Calculated properties

MgNi3Zn4 [P4/mmm] by r²SCAN → ratio of absorption cross-section to particle volume for a small sphere suspended in water at wavelengths of 400 to 700 nm 19 μm²/μm³, ratio of absorption cross-section to particle volume for a small sphere suspended in water at wavelengths of 700 to 1350 nm 5.5 μm²/μm³